DFT results

Crystal; Symmetry; Method; Result
rhombohedral CrF6Zn; R-3; r2SCAN meta-GGA; conventional cell volume (hexagonal axes, 24 atoms) 286.5 Å³
LuBiO4; P21/c; MACE-MPA-0 (machine-learned potential); "unit-cell volume 327.3 Å³; number of formula units Z 4"
NaSr2Pb2B3N6; Fmmm; r2SCAN meta-GGA; cell volume V (Z = 4) 862.4 Å³
tetragonal In4Ti5; I4/mmm; MACE-MPA-0 (machine-learned potential); "cell volume V (Z = 2) 348.3 Å³; volume per atom 19.35 Å³"
monoclinic CaCrLaO6Ta; Pc; r2SCAN+U; "conventional cell volume 257.2 Å³; number of formula units Z 2"
triclinic Al2AsBeInSe3Te; P1; r2SCAN meta-GGA; "volume of the conventional unit cell (9 atoms) 226.6 Å³; volume per atom 25.18 Å³"
orthorhombic AgC6F5; Cmcm; r2SCAN+rVV10; volume of the unit cell (48 atoms) 601.9 Å³
GeSc2Se2Te2; I-4m2; DFT-LDA; "volume of the unit cell 349.7 Å³; number of formula units Z 2"